Computed values

Na5VWS8 [P-4] / DFT-r2SCAN / calculated density: 2.80 g/cc / E_hull (compound itself excluded from the hull): 24 meV/atom / cohesion energy: 3.88 eV atom⁻¹
Bi3AsSe3 [P21/m] / DFT-HSE06 / calculated lowest direct bandgap: 0.71 eV / calculated SOC-corrected band gap: 0.00 eV
FeN2F2 [C2/m] / r²SCAN+rVV10 / elastic modulus c44: 2.7 GPa / elastic modulus c55: 3.1 GPa / elastic modulus c66: 21.7 GPa / elastic modulus c15: 0.7 GPa / elastic modulus c25: -0.1 GPa / elastic modulus c35: -2.3 GPa
Pd2SnO6 [C2/m] / r²SCAN and r²SCAN+rVV10 / high-frequency dielectric constant: 7.26 / ionic contribution to the dielectric constant: 4.43 / refractive index n: 2.69 / Δn: 1.141 / electronic zero-frequency reflectivity R(0): 0.210 / αe: 17.1 Å³ per formula unit
ordered PdIn0.75Al0.25 [R3] / DFT-r2SCAN / Fermi-level DOS projected onto Pd 4d orbitals (per eV per Pd atom): 0.17 / Fermi-level DOS projected onto In 5s orbitals (per eV per In atom): 0.085 / Fermi-level DOS projected onto In 5p orbitals (per eV per In atom): 0.30 / Fermi-level DOS projected onto Al 3p orbitals (per eV per Al atom): 0.31
Na3Al(HPO4)(PO4)(OH) [C2/m] / DFT-r2SCAN / energy spacing of the two uppermost valence bands: 0.15 eV
CaPd2In5 [Immm] / DFT-r2SCAN / ε′(633 nm): -14 / imaginary relative permittivity (2nk) at 633 nm: 21
Er2Mn3Ru4B6 [R-3m] / DFT-r2SCAN / incompressibility: 158 GPa